Calculated properties

MACE-MPA-0 (machine-learned potential) run on MgZnPbSnS4 [P2/m] finished: unit cell volume (8 atoms) = 171.7 Å³, volume per atom = 21.46 Å³
r²SCAN run on YHfGe2N5 [Pnma] finished: volume of the conventional unit cell = 501.1 Å³, number of atoms in the cell = 36